{"formula": "sodium silver hafnium telluride (Na2Ag2HfTe4)", "sg": "C2/m", "xc": "r2SCAN+rVV10", "L* (CIELAB colour)": 67, "a* (CIELAB colour)": -2, "color parameter b*": 9, "chroma in the CIE L*a*b* colour space": 9}
{"formula": "lanthanum iridium germanide (LaIr2Ge)", "sg": "I41/amd", "xc": "MS1", "remark": "doubtful: it includes the strain energy of another functional's geometry", "E_f [eV per atom]": -0.79}
{"formula": "Ti3Au2In3", "sg": "P-62m", "xc": "r²SCAN", "ε1 at 633 nm": 1.3, "ε″(633 nm)": 21}
{"formula": "largely disordered AgBa on amorphous ZrO2", "xc": "r2SCAN with HSE06 band edges", "remark": "a learned potential made the glass; doubtful", "hole Schottky barrier [eV]": 4.373}
{"formula": "rubidium calcium copper fluoride (Rb3CaCu2F9)", "sg": "P-3m1", "xc": "HSE", "largest unsigned sphere-projected magnetic moment among copper sites [μ_B]": 0.86}
{"formula": "PaSe5", "sg": "Cmcm", "xc": "r2SCAN+rVV10", "intraband plasma frequency [eV]": 2.01, "root-mean-square Fermi velocity [×10⁵ m/s]": 6.77, "bulk resistivity × electron mean free path [×10⁻¹⁶ Ω m²]": 84.6, "smallest principal plasma frequency [eV]": 0.12, "max. plasma freq. [eV]": 3.46, "ρλ along the most favorable axis [×10⁻¹⁶ Ω m²]": 28.4}
{"formula": "niobium subcarbide", "sg": "P-3m1", "xc": "r²SCAN", "cell volume per atom [Å3/atom]": 14.1}
{"formula": "trimagnesium diarsenide", "sg": "Ia-3", "case": "arsenic monovacancy (VAs), site 8a: 0 0 0", "xc": "r2SCAN with HSE06 band edges", "ZPL energy for electron capture by the +2 charge state [eV]": 1.49, "reorganization energy for electron capture by the q = +2 defect [eV]": 0.48, "mean energy of the phonons coupled to electron capture by a center of charge +2 [meV]": 23, "lower bound on the electron–phonon coupling strength (Huang–Rhys S) for electron capture at defect charge +2": 20.7, "classical barrier for nonradiative electron capture in the +2 charge state [eV]": 0.54, "luminescence band maximum for radiative capture of an electron by the defect with charge +2 [eV]": 1.02}
{"formula": "silver zinc gallium sulfide (AgZnGaS3)", "sg": "Cm", "xc": "r²SCAN", "bulk modulus B [GPa]": 71}
{"formula": "ordered SrZr0.75Ti0.25O3", "sg": "P-1", "xc": "r²SCAN", "ε(0)": 136.0}
{"formula": "Mo3WSe12", "sg": "P-1", "xc": "r²SCAN", "remark": "without LO-TO splitting", "highest Γ-point phonon frequency [1/cm]": 282}
{"formula": "double perovskite barium nickel tungstate", "xc": "r2SCAN+U", "electric field gradient Vzz at Ba [×10²¹ V/m²]": 0.00, "electric field gradient Vzz at Ni [×10²¹ V/m²]": 0.005, "quadrupole asymmetry parameter for nickel": 0.00, "size of the Ni NMR quadrupolar coupling CQ [MHz]": 0.021, "highest nuclear quadrupole resonance frequency of nickel [MHz]": 0.011, "electric field gradient Vzz at W [×10²¹ V/m²]": -0.087}
{"formula": "yttrium copper fluoride (YCuF6)", "sg": "R-3", "case": "300 K", "xc": "r²SCAN", "median mean free path of heat-carrying phonons [nm]": 25, "v_median of heat-carrying phonons [km s⁻¹]": 2.9, "median phonon lifetime (heat-carrying modes) [ps]": 8.2}
{"formula": "amorphous titanium-oxygen (33.3 at.% Ti and 66.7 at.% O)", "case": "sulfur on the oxygen site (SO)", "xc": "HSE", "remark": "this method failed its lab check; a learned potential made the glass", "standard deviation over sites of the +2/+1 transition level above the valence band edge [eV]": 0.18, "standard deviation over sites of the +1/0 transition level above the valence band edge [eV]": 0.35, "standard deviation over sites of the 0/-1 transition level above the valence band edge [eV]": 0.10, "standard deviation over sites of the +2/0 transition level above the valence band edge [eV]": 0.13}
{"formula": "barium yttrium gallium oxide (Ba2YGaO5)", "sg": "P21/c", "xc": "r²SCAN", "B/G": 1.79, "longitudinal speed of sound [km s⁻¹]": 4.97, "speed of sound (transverse waves) [km s⁻¹]": 2.81, "Debye velocity [km s⁻¹]": 3.13, "TD [K]": 366, "minimum phonon thermal conductivity [W/m·K]": 0.91}
{"formula": "BaAu2 intermetallic", "sg": "P6/mmm", "case": "n-type conduction", "xc": "r2SCAN+SOC", "remark": "The undoped crystal's own electrons and holes change the coefficient by 10 μV/K or more up to 10²¹ per cm³ at 300 K, up to 10²¹ at 600 K and up to 10²¹ at 900 K, and the second set's often at heavier doping and lower temperature too. Those values hang on the overlap, and on giving electrons and holes the same relaxation time. r2SCAN can close a real gap. HSE06 gives these bands no gap", "thermoelectric power at 300 K and a carrier density of 1e+18 cm⁻³ [μV/K]": -7, "thermoelectric power at 300 K and a carrier density of 1e+19 cm⁻³ [μV/K]": -7, "thermoelectric power at 300 K and a carrier density of 1e+20 cm⁻³ [μV/K]": -7, "thermoelectric power at 300 K and a carrier density of 1e+21 cm⁻³ [μV/K]": -6}
{"formula": "BaLaCa2Pt", "sg": "P4/mmm", "xc": "PET-OMat-S (machine-learned potential)", "lowest zone-center optical phonon frequency (negative if imaginary) [1/cm]": 32.20}
{"formula": "C6H4BaN2O5", "sg": "P-1", "xc": "r2SCAN+rVV10", "electric field gradient Vzz at Ba [×10²¹ V/m²]": 5.17, "quadrupole asymmetry parameter for barium": 0.37, "size of the Ba NMR quadrupolar coupling CQ [MHz]": 29.5, "highest nuclear quadrupole resonance frequency of barium [MHz]": 15.1}
{"formula": "Pt2NiSi4", "sg": "R-3m", "case": "(10-11) surface, 9.7 Å film", "xc": "PBEsol+DMFT", "calculated electronic band gap [eV]": 0.00}
{"formula": "trigonal Ta2C(0001) on a monoclinic LaVO4(010) substrate", "xc": "r2SCAN+rVV10", "remark": "this method failed a lab check: work of separation", "work of separation per unit area [J/m^2]": 2.21}
{"formula": "Fm-3m Au(110) on Fm-3m K2Te(110), fit 2", "xc": "r2SCAN+rVV10 with HSE06 band edges", "remark": "this method failed a lab check: a barrier's change between two metals on one substrate", "electron Schottky barrier [eV]": 1.24, "hole Schottky barrier [eV]": 1.54}
{"formula": "AgTa(PO4)2", "sg": "C2/m", "xc": "r²SCAN", "average electron effective mass [m_0]": 1.50}
{"formula": "europium indium oxide (Eu3InO6)", "sg": "Cmc21", "xc": "r²SCAN", "total magnetic moment per atom [μ_B/atom]": 1.80}
{"formula": "Ba2CuAl2 intermetallic", "sg": "R-3m", "xc": "HSE", "electronic DOS in a window of about ±0.2 eV centered on the Fermi energy [states/eV per atom]": 0.708, "elastic tensor component C11 [GPa]": 63.32, "elastic tensor component C12 [GPa]": 16.50, "elastic tensor component C13 [GPa]": 1.61, "elastic tensor component C33 [GPa]": 33.26, "elastic tensor component C44 [GPa]": -5.24}